* hexagonal Nb₁₂AlSi₅C₆ in P6̄2m, No. 189: MACE-MPA-0 (machine-learned potential) unit cell volume 338.0 Å³, number of atoms in the cell 24
* orthorhombic LaFeO₃ (lanthanum ferrite) in Imma, No. 74: MACE-MPA-0 (machine-learned potential) unit cell volume 251.8 Å³, number of atoms in the cell 20
* Zn2BeTe3 in Cmc21: HSE unit cell volume 637.9 Å³, number of atoms in the cell 24
* cubic CoGe (cobalt monogermanide) in F4̄3m, No. 216: GGA-PBE unit cell volume 145.8 Å³, number of atoms in the cell 8
* BeGaAlGeN4 in Pc: r²SCAN unit cell volume 160.8 Å³, number of atoms in the cell 16
* rhombohedral Ni₃GaC in R3̄m, No. 166: r²SCAN unit cell volume (hexagonal axes) 157.6 Å³, number of atoms in the cell 15
* BaSn5 in P6/mmm: optB88-vdW unit cell volume (6 atoms) 184.5 Å³
* tetragonal ordered In₀.₅Ga₀.₅N in P4̄m2, No. 115: GGA-PBE unit cell volume (4 atoms) 55.32 Å³
* tetragonal LiGeBS₄ in I4̄, No. 82: r²SCAN unit cell volume (14 atoms) 267.4 Å³
* tetragonal NbTaCSi in P4/mmm, No. 123: GGA-PBE unit cell volume (Z = 1) 56.82 Å³
* orthorhombic MgHgGe in Pnma, No. 62: r2SCAN+rVV10 unit cell volume 250.0 Å³, number of formula units Z 4
* Co3PdNi3 in R3: PET-OMat-S (machine-learned potential) unit cell volume (hexagonal axes, 21 atoms) 241.6 Å³
* MoCrS4 in P-6m2: SevenNet-0+D3(BJ) (machine-learned potential) unit cell volume 97.91 Å³, number of atoms in the cell 6
* HfV3B4 in Pmm2: r²SCAN unit cell volume (8 atoms) 79.76 Å³
* tetragonal Nb₃Mo₂Co in P4/mmm, No. 123: GGA-PBEsol unit cell volume (Z = 1) 93.17 Å³, volume per atom 15.53 Å³
* hexagonal Bi₂Ge₃Te₆ in P6₃mc, No. 186: optB86b-vdW unit cell volume 675.2 Å³, number of formula units Z 2